Calculated properties

[SevenNet-l3i5 (machine-learned potential)] zinc metagermanate (space group Cm): cell volume (20 atoms) = 229.0 Å³, volume per atom = 11.45 Å³
[DFT-PBEsol] SrPt3O6 (space group Cmmm): conventional cell volume (20 atoms) = 244.8 Å³, volume per atom = 12.24 Å³